Calculated properties

r2SCAN+rVV10 predicts that a Tl (0001)/VB (111) (CrB structure) stack has a work of separation of 1.58 J/m^2, a work of adhesion Wad (at most 2γ_metal) of 0.94 J/m^2, an equilibrium wetting angle θeq of 0 ° and an equilibrium interfacial distance d0 of 2.26 Å. r2SCAN+rVV10 gives Fm-3m GeTe(111) on Cmc21 Rb2S3(110) a work of separation of 0.379 J/m^2, a shortest interfacial contact distance of 2.42 Å and an interfacial dipole of 1.19 eV. r2SCAN+rVV10 gives tetragonal Sr4As2O (001)/stannite Ag2ZnSnS4 (001) a work of separation of 1.06 J/m^2, a shortest interfacial contact distance of 2.48 Å and an interfacial dipole of -0.75 eV. r2SCAN+rVV10 predicts that orthorhombic CaH2 (011)/tetragonal ZnSnP2 (110) has a work of separation of 1.20 J/m^2, a shortest interfacial contact distance of 1.44 Å and an interfacial dipole of -1.49 eV. r2SCAN+rVV10 predicts that tetragonal Ba4Sb2O (001)/cubic CaTe (100) has a work of separation of 0.36 J/m^2, a shortest interfacial contact distance of 3.44 Å and an interfacial dipole of -0.63 eV. r2SCAN+rVV10 predicts that wurtz-stannite Cu2MgSiS4 (010)/rhombohedral Bi2Se3 (0001) has a work of separation of 0.26 J/m^2, a shortest interfacial contact distance of 3.39 Å and an interfacial dipole of -0.04 eV. r2SCAN+rVV10 gives P4/mbm V3B2(100) on Pm-3m Ni3Si(110) a work of separation of 5.86 J/m^2, a shortest interfacial contact distance of 1.96 Å and a ΔΦ (film relative to the substrate) of -0.83 eV. r2SCAN+rVV10 gives orthorhombic Ba2ZnBi2 (010)/vacancy-ordered double perovskite Cs2ZrCl6 (100) a work of separation of 0.263 J/m^2, a shortest interfacial contact distance of 3.51 Å and an interfacial dipole of 0.809 eV.